Simulation summary

compound & symmetry & system & method & remark & result \\
\hline
GaTaO4 & Cmmm & at 600 K & DFT (r2SCAN) & - & κ_lat 6.9 W/(m·K); isotopically pure κ_ph 6.9 W/(m·K); κ_ph with boundary scattering for 100 nm grains 5.4 W/(m·K); thermal diffusivity of the lattice 2.0 mm²/s; volumetric heat capacity at constant volume 3.50 MJ/(m³ K); heat-capacity-weighted relative anharmonic linewidth (% of phonon frequency) 6.1 \\
Y₃MgIn & Cmcm, orthorhombic & - & DFT (r2SCAN) & - & magnetization 0.10 T; spin polarization P at the Fermi energy 3 % \\
Nb₂Ni & I4/mcm, tetragonal & - & r²SCAN, quasi-harmonic to first order & - & α_V/3 at 300 K (r2SCAN) 6.7 ppm/°C; mean linear CTE (300–1000 K, r2SCAN) 7.1 ppm/°C; r2SCAN-calculated mean Grüneisen constant at 300 K 1.58; (∂P/∂T)_V at 300 K (r2SCAN) 4.05 MPa/K \\
SrCuMnS₃ & P2₁/m, monoclinic & - & DFT (r2SCAN) & - & intraband plasma frequency 0.88 eV; root-mean-square Fermi velocity 1.29 ×10⁵ m/s; ρ_0λ product 91.0 ×10⁻¹⁶ Ω m²; lowest plasma frequency ω_p 0.46 eV; maximum plasma frequency 1.25 eV; ρλ product along the best axis 49.9 ×10⁻¹⁶ Ω m² \\
Sr₂ZnTe₂F₂ & P4̄m2, tetragonal & valence-band holes & HSE06 + SOC & - & S at carrier concentration 1e+18 cm⁻³ and T = 300 K 506 uV/K; S at carrier concentration 1e+19 cm⁻³ and T = 300 K 309 uV/K; S at carrier concentration 1e+20 cm⁻³ and T = 300 K 133 uV/K; S at carrier concentration 1e+21 cm⁻³ and T = 300 K 99 uV/K \\
TaOI₂ & C2/m, monoclinic & chlorine on the oxygen site (Cl_O) & r²SCAN+rVV10 with HSE06 band edges & further charges may be stable & (+/0) CTL above the VBM 1.35 eV; (+/0) CTL below the CBM 0.33 eV \\
Ba₈PtAu₃ & C222, orthorhombic & - & DFT (r2SCAN) & - & shear modulus of elasticity 7.6 GPa; Young's modulus E 19.5 GPa; Poisson's ratio 0.28; mass per unit volume 5.33 g/cm³; bulk modulus (K) 14.3 GPa; elastic anisotropy index Aᵁ 0.15 \\
Rb₂Cr₂GeSe₆ & C2/m, monoclinic & - & r²SCAN+rVV10 & - & electron occupation of the 4p subshell per germanium atom 2.2; electron occupation of the 4p subshell per selenium atom 4.7; selenium 4p band centre (filled states only, valence band top at zero) -2.35 eV \\
CaGeSiO₅ & C2/c, monoclinic & fluorine on the oxygen site (F_O), at (0, 0.07, 0.25), Wyckoff 4e, for the growth condition that minimizes the defect's E_f & r²SCAN with HSE06 band edges & - & formation energy E_f of the defect with charge +1 for a Fermi level at the top of the valence band -2.31 eV; formation energy E_f of the defect with charge -1 for a Fermi level at the top of the valence band 7.09 eV \\
Cu deposited on Cd₂SeTe (110) & - & - & r²SCAN with HSE06 band edges & this method failed a lab check: a barrier's change between two contacts on one III–V crystal; this method failed a lab check: a barrier's change between two nitrides or other such compounds on Si or Ge & n-type SBH -0.05 eV; p-type SBH 1.14 eV \\
SiTe₂ (0001)/NbPd₃ (112) interface & - & - & r²SCAN+rVV10 & - & separation work 1.93 J m-2; minimum atom–atom distance between film and substrate 2.58 Å; contact potential V_c -0.117 eV \\
Ag₂CdSnSe₃S & Cm, monoclinic & strontium on the silver site (Sr_Ag), in the growth limit that most favours this defect & r²SCAN+rVV10 with HSE06 band edges & - & ΔH_f (E_F = E_VBM + E_g/2) 1.24 eV \\
Ca₂AuSn & P4/mmm, tetragonal & - & DFT (r2SCAN) & - & D(E_F) 0.42 per eV per atom \\
C₁₆H₁₈N₂O & P1̄, triclinic & - & r²SCAN+rVV10 & - & heat of formation -0.10 eV atom⁻¹ \\
SnSe2 on In2Se3-oct & - & - & HSE06 with r²SCAN's spin-orbit shift & - & calculated band gap of In₂Se₃-oct 1.50 eV; calculated band gap of SnSe₂ 1.45 eV \\
Nb₂Ag & Fmmm, orthorhombic & - & PET-OMAD-S (machine-learned potential) & - & arithmetic mean of the Voigt and Reuss shear moduli 40.52 GPa; Young's modulus E in the Hill approximation 111.3 GPa; Poisson's ratio ν_H in the Hill approximation 0.373; longitudinal sound velocity v_l (polycrystalline) 4.603 km/s; polycrystalline transverse sound velocity 2.068 km/s; Debye temperature (elastic) 269.3 K \\
RuCuAl2 & Cmmm & - & DFT (PBEsol) & - & Debye temperature (elastic) 503.6 K \\
C₈H₁₁NO₃S₂ & P1̄, triclinic & - & r²SCAN+rVV10 & - & stiffness coefficient c44 9.6 GPa; stiffness coefficient c55 7.2 GPa; stiffness coefficient c66 2.9 GPa; stiffness coefficient c14 2.9 GPa; stiffness coefficient c15 0.4 GPa; stiffness coefficient c16 1.8 GPa \\
La2HfIr4Si3 & P-4m2 & - & DFT (r2SCAN) & - & λ_dip (reflectance) 520 nm; reflectivity at the bottom of the spectral dip 41 % \\
RbScTe₂ & R3̄m, rhombohedral & - & PET-OMat-S (machine-learned potential) & - & elastic tensor component C44 18.51 GPa; Poisson's ratio ν_H in the Hill approximation 0.248; longitudinal sound velocity v_l (polycrystalline) 3.376 km/s; polycrystalline transverse sound velocity 1.953 km/s; Debye temperature (elastic) 197.8 K \\
AlTiV₂O₆ & R3, rhombohedral & - & r²SCAN+U & - & antiferromagnetic-to-paramagnetic transition temperature 89 K; mean-field ordering temperature 147 K; Curie–Weiss θ 86 K; magnon band width 65 meV; maximum magnon velocity 3.6 km/s \\
Y2MgRh5B2 & P4/mbm & - & DFT (r2SCAN) & - & Y 4d contribution to N(E_F) in states per eV per Y atom 0.33; Rh 4d contribution to N(E_F) in states per eV per Rh atom 0.36; B 2p contribution to N(E_F) in states per eV per B atom 0.24 \\
SbP2O7 & Pna21 & - & DFT (r2SCAN) & - & P–O nearest-neighbor distance 1.47 Å; Sb–O nearest-neighbor distance 1.94 Å \\
Fe6O8(OH)2·H2O & C2 & - & r²SCAN+U+rVV10 & - & calculated E_g (direct) 2.41 eV \\
Cu₂MgO₄ & I4₁/a, tetragonal & interstitial copper (Cuᵢ) & r²SCAN with HSE06 band edges & further charges may be stable & (3+/2+) CTL above the VBM 0.39 eV; (3+/2+) CTL below the CBM 1.73 eV; (2+/+) CTL above the VBM 1.29 eV; (2+/+) CTL below the CBM 0.83 eV \\
Y₄Ir₃ & R3̄m, rhombohedral & - & DFT (r2SCAN) & - & stiffness coefficient c11 166 GPa; stiffness coefficient c12 79.3 GPa; stiffness coefficient c13 85.3 GPa; stiffness coefficient c33 145 GPa; stiffness coefficient c44 58.0 GPa; stiffness coefficient c14 17.0 GPa \\
Im-3m Ta(100) on Fm-3m TbN(100) & - & - & r²SCAN+rVV10 & - & minimum atom–atom distance between film and substrate 2.06 Å; interfacial dipole 1.20 eV \\
ZnSnP₂ (110)/Ga₂AsP (112) [zincblende (110)] interface, fit 3 & - & - & r²SCAN+rVV10 & not checked against measurements & valence band offset of ZnSnP₂ with respect to Ga₂AsP -0.09 eV; conduction band offset of ZnSnP₂ with respect to Ga₂AsP -0.20 eV \\
TaMo2WN4 & Amm2 & - & PET-OMat-S (machine-learned potential) & - & volume per atom 10.4 Å³/atom \\
rutile germanium dioxide & P4₂/mnm, tetragonal & defect pair of a germanium monovacancy and hydrogen at an interstitial site (V_Ge–Hᵢ) & hybrid DFT (HSE06) & the host may rearrange around v_Ge–H_i(+1); the host may rearrange around v_Ge–H_i(0); v_Ge–H_i can rearrange into a lower defect & (+/0) CTL above the VBM 1.08 eV; (+/0) CTL below the CBM 2.66 eV \\
TlPbAsF₆ & P3, trigonal & - & r²SCAN+rVV10 & - & As–F nearest-neighbor distance 1.80 Å; Pb–F nearest-neighbor distance 2.33 Å; Tl–F nearest-neighbor distance 2.60 Å \\
CaScZn₁₇ & R3m, rhombohedral & - & DFT (r2SCAN) & - & volume-specific absorption cross-section σ_abs/V of a small sphere in H₂O (400–700 nm) 9.1 μm²/μm³; volume-specific absorption cross-section σ_abs/V of a small sphere in H₂O (700–1350 nm) 4.2 μm²/μm³ \\